Computed values

Crystal & Symmetry & Theory & Result \\
\hline
InZn2 & I4/mmm & PBEsol & conventional cell volume (Z = 2) 107.7 Å³; volume per atom 17.94 Å³ \\
InSbS$_{4}$ & P2/m, monoclinic & r²SCAN+rVV10 & cell volume V (Z = 1) 138.2 Å³ \\
Ga$_{6}$PAs$_{5}$ & C2, monoclinic & HSE06 & conventional cell volume (24 atoms) 539.7 Å³ \\
Ir$_{2}$P & Fm$\bar{3}$m, cubic & r2SCAN & unit cell volume (12 atoms) 170.8 Å³ \\
HfZrAu & I4mm & r2SCAN & unit cell volume (6 atoms) 124.4 Å³ \\
TaPt & P4/mmm, tetragonal & PET-OMAD-S (machine-learned potential) & cell volume (Z = 1) 31.71 Å³; volume per atom 15.86 Å³ \\
Nb$_{2}$Cr$_{2}$CN & P4mm, tetragonal & PBEsol & unit cell volume 66.54 Å³; number of formula units Z 1 \\
Ti$_{4}$AlSi$_{4}$Ge$_{3}$ & C2, monoclinic & PBEsol & volume of the conventional unit cell (Z = 2) 353.6 Å³ \\
Cs$_{2}$AgCmBr$_{6}$ & Fm$\bar{3}$m, cubic & r²SCAN+rVV10 & unit cell volume (40 atoms) 1428 Å³ \\
TaVSi & Imma & r2SCAN & unit cell volume 171.0 Å³; number of atoms in the cell 12 \\
Sc$_{4}$S$_{3}$ & R$\bar{3}$m, rhombohedral & r2SCAN & conventional cell volume (hexagonal axes, 21 atoms) 399.8 Å³ \\
Hg$_{2}$SeTe & P3m1, trigonal & PBE & unit cell volume 135.5 Å³; number of formula units Z 1 \\